Within r2SCAN+rVV10, InB2N3 (Fmm2) is found to have a cell volume (Z = 4) of 259.6 Å³.
HfTe (P-6m2, No. 187) was studied in TM, where its cell volume equals 45.20 Å³ and its number of atoms in the cell equals 2.
Within PET-OMat-S (machine-learned potential), Pb2Hg4SSe5 (P3m1) is found to have a cell volume of 395.9 Å³ and a number of formula units Z of 1.
Within r2SCAN, CsFe2S3 (Cmcm, No. 63) is found to have a cell volume of 629.3 Å³ and a number of atoms in the cell of 24.
Within r2SCANh, Cd3Mg3Se4Te2 (P3m1, No. 156) is found to have a cell volume (Z = 1) of 354.7 Å³ and a volume per atom of 29.55 Å³.
Within r2SCAN+rVV10, NaTe2Tl (P-6m2, No. 187) is found to have a cell volume of 140.1 Å³ and a number of formula units Z of 1.
Al2BaC2 (P-3m1, No. 164) was studied in PBEsol, where its cell volume (Z = 1) equals 75.27 Å³.
aluminum was studied in r2SCAN, where its cell volume (4 atoms) equals 63.39 Å³.
Within MACE-MPA-0 (machine-learned potential), Cd2Ni3Pt3 (Pmmm, No. 47) is found to have a cell volume (8 atoms) of 119.3 Å³.
Within r2SCAN, Cu4Sn4Zr3 (I-42m, No. 121) is found to have a cell volume of 465.3 Å³ and a number of atoms in the cell of 22.
Within PET-OMat-S (machine-learned potential), MnO6Sr2Zr (Fm-3m, No. 225) (remark: not the ground state) is found to have a cell volume of 511.6 Å³ and a number of formula units Z of 4.
Within r2SCAN+D3(BJ), C3FN (P2_1/m, No. 11) (remark: doubtful: two programs disagree under rVV10) is found to have a cell volume of 150.0 Å³ and a number of atoms in the cell of 10.